{"formula": "Li8TaNb7O24", "sg": "R3, No. 146", "xc": "DFT-r2SCAN", "linear thermal expansion coefficient αa at 300 K [×10⁻⁶ K⁻¹]": 16.0, "thermal expansion coefficient along the b axis at 300 K [×10⁻⁶ K⁻¹]": 16.0, "c-axis CTE at 300 K [×10⁻⁶ K⁻¹]": 3.8}
{"formula": "Si5O(PO4)6", "sg": "R-3, No. 148", "xc": "DFT-r2SCAN", "linear thermal expansion coefficient αa at 300 K [×10⁻⁶ K⁻¹]": 6.8, "thermal expansion coefficient along the b axis at 300 K [×10⁻⁶ K⁻¹]": 6.8, "c-axis CTE at 300 K [×10⁻⁶ K⁻¹]": -1.7}